Simulation summary

tristrontium tungstate(110) surface (#12), terminated by a half-occupied layer of Sr over O, from the bulk band edges | DFT (r2SCAN) | surface ionization energy: 3.72 eV
Eu2PdH4(010) surface (#62), terminated by H over Eu2PdH2, from the bulk band edges | DFT (r2SCAN) | surface ionization energy: 2.70 eV